{"compound": "InGaZnO4", "space_group": "P2/m", "system": "Hf on In's site next to a vacancy of Zn, an ordered alloy", "method": "hybrid DFT (HSE06)", "remark": "the host may rearrange around Hf_In–v_Zn(+2); a lower state of Hf_In–v_Zn(+2) may be missing; the host may rearrange around Hf_In–v_Zn(+1)", "transition level above valence band (+2/+1) [eV]": 0.31, "transition level below conduction band (+2/+1) [eV]": 2.67}
{"compound": "monoclinic RbZn4(BO3)3", "space_group": "P2/c", "system": "interstitial Zn (Zn_i)", "method": "hybrid DFT (HSE06)", "remark": "further charges may be stable", "transition level above valence band (+2/0) [eV]": 3.25, "transition level below conduction band (+2/0) [eV]": 1.51}